Calculated properties

When ordered Hf0.5Ti0.5O2 in I41md (+3.6% strain along the [001] axis, no transverse cell relaxation) is calculated with HSE06+BSE, the Eb (lowest direct exciton) is 0.561 eV, the photon energy of the first optically allowed exciton resonance is 3.412 eV and the refractive index at 589 nm including excitonic effects is 2.416. When Hf0.5Ti0.5O2 (orthorhombic, Pbcn) is measured, the refractive index is 2.2 (film, at 550 nm, annealed, XPS Hf:Ti 0.38:0.62).